DFT results

bismuth indate in P2/m; DFT (PBEsol); cell volume V (10 atoms) 187.1 Å³
Ag2Ga in P-62m; DFT-LDA; unit cell volume (Z = 3) 143.2 Å³
SrMgAl in P4/nmm; HSE06 hybrid DFT; cell volume V (6 atoms) 178.2 Å³
Hg2AlIn3Se8 in C2; PET-OMAD-S (machine-learned potential); volume of the conventional unit cell 774.3 Å³; number of formula units Z 2; volume per atom 27.65 Å³
ZnSn5Se6 in Cmm2; r2SCAN meta-GGA; unit cell volume 671.5 Å³; number of atoms in the cell 24; volume per atom 27.98 Å³
TaTiMn4 in F-43m; mBEEF (remark: doubtful); unit cell volume (Z = 4) 313.0 Å³; volume per atom 13.04 Å³
WMoB4 in P-6m2; MACE-MPA-0 (machine-learned potential); volume of the unit cell 111.6 Å³; number of atoms in the cell 12; volume per atom 9.300 Å³
Ca4Ag3AuP4 in Imm2; r2SCAN meta-GGA; unit cell volume (24 atoms) 499.9 Å³
LaMgO(BO3) in Pnma; HSE06 hybrid DFT; conventional cell volume 325.6 Å³; number of atoms in the cell 28
BaMg4GeSb2 in P4/mmm; HSEsol; cell volume V (Z = 1) 213.4 Å³
ZnBe2S3 in Fdd2; r2SCAN meta-GGA; cell volume (96 atoms) 1536 Å³; volume per atom 16.00 Å³
LaBi2O4Br in P4/mmm; r2SCAN+D3(BJ); volume of the conventional unit cell 145.8 Å³; number of formula units Z 1